Simulation summary

SrRh2Ge2 (space group I4/mmm) / r2SCAN meta-GGA / γ (most stable face and termination) 0.72 J/m^2 / work function ϕ of the energetically favoured termination of the easiest-to-form crystal face 2.56 eV